DFT results

Crystal  Space group  Method  Calculated Eg (direct) [eV]  Calculated Eg^SOC [eV]
monoclinic Cs₂Cu₂PdBr₆  C2/m, #12  HSE06  1.81  1.64